{"compound": "LiFeP₂O₇ (lithium iron(III) pyrophosphate)", "space_group": "P1̄", "system": "(011̄) slab", "method": "r²SCAN+U", "remark": "may be polar", "surface formation energy [J m-2]": 0.5}
{"compound": "Zn₂Co₂₁Mn₁₅ (100) surface", "space_group": "P1̄", "method": "r2SCAN meta-GGA", "surface formation energy [J m-2]": 2.3}